First-principles data

Calculations on CaMg₃F₈ [Pm-3m] with DFT (PBEsol) yield a unit cell volume of 130.4 Å³ and a number of atoms in the cell of 12. Calculations on DyCu₂Si₂ [I4/mmm] with DFT (r2SCAN) yield a unit cell volume of 154.8 Å³, a number of formula units Z of 2 and a volume per atom of 15.48 Å³. With r2SCAN+rVV10, we obtain for Y₃CuO₆ [C2/m] a cell volume V (20 atoms) of 271.0 Å³ and a volume per atom of 13.55 Å³. With rev-vdW-DF2, we obtain for HfTaCN [P3m1] a volume of the conventional unit cell (4 atoms) of 45.03 Å³. With r2SCAN+rVV10, we obtain for Tm₂O₂(CN₂) [P-3m1] a volume of the unit cell of 91.56 Å³ and a number of atoms in the cell of 7. Calculations on SrZnOTe [P6₃mc] with r2SCAN+rVV10 yield a unit cell volume (8 atoms) of 185.0 Å³. Calculations on SrScInO₄ [Cmc2₁] with DFT (PBEsol) yield a unit-cell volume (Z = 4) of 359.9 Å³. With DFT (r2SCAN), we obtain for Mg₄SnSi [R-3m] a unit-cell volume (hexagonal axes) of 422.1 Å³ and a number of formula units Z of 3. Calculations on BaMgTe₂O₇ [Ama2] with HSE06+D3 yield a conventional cell volume (44 atoms) of 600.6 Å³. With r2SCAN+rVV10, we obtain for Ba₃RuO₆ [P2₁/c] a cell volume V (20 atoms) of 329.0 Å³. Calculations on HgCd₄Se₅ [R3m] with r2SCAN+rVV10 yield a unit cell volume (hexagonal axes) of 855.3 Å³ and a number of atoms in the cell of 30. Calculations on Pb₂BrCl₃ [Pmn2₁] with r2SCAN+rVV10 yield a cell volume of 318.5 Å³ and a number of formula units Z of 2.